compound; space group; functional; result; expt.
Cr4PtRh7; No. 2; DFT-r2SCAN; mean atomic volume 13.7 Å³/atom; -
C5H7Br3N2; No. 14; r²SCAN+rVV10; "mean C Bader volume 8.9 Å^3; mean H Bader volume 5.7 Å^3; mean N Bader volume 12.4 Å^3; mean Br Bader volume 35.3 Å^3"; -
CaMg9Zn3; No. 12; DFT-r2SCAN; "unscreened free-carrier plasma energy ħω_p 5.10 eV; lowest bare plasma energy over all polarisations 4.74 eV; lowest bulk plasmon energy 11.07 eV; −Re(ε)/Im(ε) at a wavelength of 633 nm 1.4; absorptance averaged over the solar spectrum in the opaque limit 18 %; visible light transmittance of a 10 nm film 20 %"; -
Ti2Rh; I4/mmm; DFT-r2SCAN; calculated band gap 0.00 eV; Ti2Rh (phase not stated): band gap = 0 eV (a metal, no gap)